Computed values

With GFN1-xTB (tight binding), we obtain for SnPbSi$_6$ (R3m, no. 160) a volume of the conventional unit cell (hexagonal axes, 24 atoms) of 590.9 Å³. With r2SCAN, we obtain for CuZnSb$_2$ (P-3m1, no. 164) a volume of the conventional unit cell (Z = 1) of 82.88 Å³ and a volume per atom of 20.72 Å³. With r²SCAN+rVV10, we obtain for AgGe2Te3 (C2/m) a volume of the conventional unit cell of 679.0 Å³ and a number of formula units Z of 4. With PBEsol, we obtain for AgLiCdSiS4 (I-4) a volume of the conventional unit cell (16 atoms) of 332.3 Å³. With SCAN, we obtain for Li$_2$CdPb (P-6m2, no. 187) a volume of the conventional unit cell of 87.20 Å³ and a number of formula units Z of 1. Calculations on In2AsSe (P4/mmm) with r2SCAN yield a volume of the conventional unit cell (4 atoms) of 94.92 Å³. Calculations on Fe$_6$InGaH$_2$ (Fm-3m, no. 225) with r2SCAN yield a volume of the conventional unit cell of 432.8 Å³, a number of atoms in the cell of 40 and a volume per atom of 10.82 Å³. With r2SCAN, we obtain for Ga$_8$P$_4$As$_3$Sb (P3m1, no. 156) a volume of the conventional unit cell (16 atoms) of 354.5 Å³. Calculations on Fe3CoPdCu (P3m1) with EAM (force field) yield a volume of the conventional unit cell (Z = 1) of 73.11 Å³. With PET-OMat-S+D3(BJ) (machine-learned potential), we obtain for Ba$_2$Li$_4$Sn$_2$SeS$_5$Te$_2$ (Cm, no. 8) a volume of the conventional unit cell of 824.8 Å³ and a number of atoms in the cell of 32. Calculations on Al3PBi2 (P3m1) with LAK yield a volume of the conventional unit cell (12 atoms) of 351.2 Å³ and a volume per atom of 29.26 Å³. With r2SCAN, we obtain for Pt$_3$NiGe$_2$Si$_2$ (Pm, no. 6) a volume of the conventional unit cell of 240.6 Å³ and a number of atoms in the cell of 16. Calculations on L12 TiIr$_3$ with HSEsol yield a volume of the conventional unit cell of 55.33 Å³, a number of atoms in the cell of 4 and a volume per atom of 13.83 Å³. With r2SCAN, we obtain for Ti$_{10}$TaW$_2$MoN$_{14}$ (P1, no. 1) a volume of the conventional unit cell (28 atoms) of 272.2 Å³. With PBEsol, we obtain for Y$_3$In$_2$Al$_2$GaN$_8$ (Cm, no. 8) a volume of the conventional unit cell of 381.1 Å³, a number of atoms in the cell of 32 and a volume per atom of 11.91 Å³. With r2SCAN, we obtain for Ba3GeS3O2 (Cmm2) a volume of the conventional unit cell of 475.1 Å³, a number of formula units Z of 2 and a volume per atom of 26.39 Å³. Calculations on W$_6$MoN$_7$ (P-6m2, no. 187) with CHGNet 0.3.0 (machine-learned potential) yield a volume of the conventional unit cell of 145.3 Å³ and a number of atoms in the cell of 14. Calculations on K$_2$Mn$_3$PdO$_6$ (R-3m, no. 166) with PBE+U yield a volume of the conventional unit cell (hexagonal axes) of 632.5 Å³ and a number of formula units Z of 3. Calculations on MgZn$_5$Se$_6$ (R3, no. 146) with PBEsol yield a volume of the conventional unit cell (hexagonal axes, Z = 3) of 829.9 Å³ and a volume per atom of 23.05 Å³. With SevenNet-l3i5 (machine-learned potential), we obtain for Bi$_3$RuFe$_2$O$_9$ (P-3m1, no. 164) a volume of the conventional unit cell (Z = 1) of 191.8 Å³. With HSE06, we obtain for Ba$_2$Pd$_6$SiAs (R-3m, no. 166) a volume of the conventional unit cell (hexagonal axes) of 641.9 Å³ and a number of formula units Z of 3. Calculations on HgPt$_2$I$_6$ (P-1, no. 2) with r²SCAN+rVV10 yield a volume of the conventional unit cell (Z = 1) of 316.5 Å³ and a volume per atom of 35.17 Å³. With GFN1-xTB (tight binding), we obtain for Ge3Si2C (Cm) a volume of the conventional unit cell of 225.3 Å³ and a number of atoms in the cell of 12. With r²SCAN+rVV10, we obtain for SrThN$_2$ (R-3m, no. 166) a volume of the conventional unit cell (hexagonal axes) of 217.4 Å³ and a number of atoms in the cell of 12.